Computed values

Formula & Space group & System & Theory & Result \\
\hline
Ce2Pt9Al16 & Immm & - & r²SCAN & nearest neighbours (Pt–Al) 2.49 Å; nearest neighbours (Ce–Pt) 3.28 Å \\
Ga5 Rh1 U1 & P4/mmm & (001) facet, terminated by half a plane of Rh over 2 Ga & r²SCAN & tensile surface stress averaged over directions -0.3 N/m \\